Computed values

GaAl₂BP₄ [Pm] was studied in HSE06, where its mean distance from Al to its 4 nearest neighbours equals 2.353 Å.